First-principles data

Compound & Space group & Theory & Re(ε) at 633 nm & Imaginary part of the dielectric constant at a wavelength of 633 nm \\
\hline
Y3ZnC3 & Pmma & r2SCAN+rVV10 & 0.75 & 9.3 \\
AuNi$_{4}$Yb & F$\bar{4}$3m & DFT-r2SCAN & -10 & 23 \\
SnInAg & Ima2 & DFT-r2SCAN & -28 & 24 \\
Ni$_{3}$Si & Pmmn & DFT-r2SCAN & -6.3 & 18 \\
Co$_{6}$ZrGe$_{6}$ & Immm & DFT-r2SCAN & 6.7 & 14 \\
Ag$_{5}$Pd$_{2}$Ca$_{4}$ & P2/m & DFT-r2SCAN & -7.4 & 11 \\
InIr$_{2}$Ba$_{2}$ & Immm & DFT-r2SCAN & 2.2 & 17 \\
Ni7GeSb2P2 & I4/mmm & DFT-r2SCAN & -10 & 22 \\
Ru$_{4}$CeB$_{4}$ & I4$_{1}$/acd & DFT-r2SCAN & 5.3 & 32 \\
RuNiCa & Imma & DFT-r2SCAN & -8.0 & 22 \\
Zn$_{4}$Au$_{2}$Cu & R$\bar{3}$m & DFT-r2SCAN & -22 & 7.7 \\
SnRuMg & P4/nmm & DFT-r2SCAN & 0.25 & 17 \\
Bi$_{2}$Pt$_{6}$P & C2/m & DFT-r2SCAN & 2.2 & 25 \\
Pt$_{2}$Ru$_{2}$La$_{5}$ & Cmce & DFT-r2SCAN & -3.5 & 28 \\
Pt$_{6}$Mg$_{2}$B & P4/mmm & DFT-r2SCAN & -16 & 36 \\
GaZnAg$_{2}$Ba & Imm2 & DFT-r2SCAN & -11 & 17 \\
ScMg2Pd2Zn2 & C2/m & DFT-r2SCAN & -14 & 20 \\
NiMg$_{2}$CaBa & P4/mmm & DFT-r2SCAN & -0.61 & 16 \\
ZnCuYLa & F$\bar{4}$3m & DFT-r2SCAN & -3.2 & 12 \\
IrRh$_{4}$Y$_{5}$ & P4/mmm & DFT-r2SCAN & -5.8 & 9.1 \\
Rh$_{3}$La$_{2}$Si$_{5}$ & Ibam & DFT-r2SCAN & 2.5 & 13 \\
ZnPt$_{5}$Te & P4/mmm & DFT-r2SCAN & -17 & 34 \\
AlPdZr & P6$_{3}$/mmc & DFT-r2SCAN & -4.9 & 20 \\
Sn$_{2}$Ag$_{4}$Y$_{3}$Si$_{2}$ & Immm & DFT-r2SCAN & 5.1 & 20 \\